DFT results

1. potassium platinum indium oxide K₂PtIn₂O₆ (C2/m, monoclinic): r2SCAN CBM effective mass 0.45 m0
2. europium zinc hydride EuZnH₄ (Pnma, orthorhombic): r2SCAN CBM effective mass 1.10 m0
3. C₁₂H₆N₂O₂S₂ (P2₁/c, monoclinic), at 2 GPa: TASK (remark: doubtful) CBM effective mass 2.35 m0
4. sodium actinium telluride NaAcTe₂ (P6₃/mmc, hexagonal): r2SCAN CBM effective mass 0.49 m0
5. scandium cobalt chromium oxide Sc₂CoCrO₆ (R-3, rhombohedral): HSE06 (remark: doubtful) CBM effective mass 1.93 m0
6. C₁₈H₁₇ClO₂S (P-1, triclinic): r2SCAN+rVV10 CBM effective mass 25.00 m0
7. Au4Se4BrCl3 (P1): HSE06+D3(BJ) CBM effective mass 0.31 m0
8. CdP₂ (cadmium diphosphide) (P2₁/c, monoclinic): r2SCAN CBM effective mass 0.28 m0